Simulation summary

Crystal, Symmetry, System, Method, Result
monoclinic Au2Cs6ICl3, C2/m, -, r2SCAN+rVV10, number of 3p electrons per chlorine atom in filled states 5.8; centre of gravity of the occupied Cl 3p states with respect to the top of the valence band -1.79 eV
tetragonal NiBa3O5, I4/mcm, "substitutional nitrogen impurity at the oxygen site (NO) (next to 6 Ba), 1-in-20 replacement", PBEsol+DMFT, largest screened d-shell local moment in the paramagnetic phase 2.156 Bohr magnetons; largest instantaneous d-shell moment m_inst 2.280 Bohr magnetons
Mg3Mo2Al18, Fd-3m, "(110) surface, ending in 3 Al over 2 Al and, on the other side, ending in Mg2MoAl4 over 3 Al", r²SCAN, mean surface energy γ 1.28 J m-2; mean tensile surface stress τ (in-plane average) 1.5 N/m
tetragonal Al2Ga2Zn15HgS16Cl12, P-4, -, HSE, calculated E_gap 2.9 eV
orthorhombic Zn4Sr2Ba (100), Immm, thickness t = 4.4 Å, r²SCAN, surface energy 0.6 J m-2
Sr5V3O12Cl, P63/m, -, r²SCAN, elastic constant C11 90.5 GPa; elastic constant C12 24.0 GPa; elastic constant C13 56.7 GPa; elastic constant C33 149 GPa; elastic constant C44 33.8 GPa
triclinic NaC3H10P2O7N·H2O, P-1, -, r2SCAN+rVV10, shear modulus G 14 GPa; Young's modulus (Y) 38 GPa
tetragonal Ag2Cs3Cl, P4/mmm, -, GGA-PBEsol, frequency of the lowest Γ-point optical mode (negative values denote imaginary frequencies) 29.63 cm^-1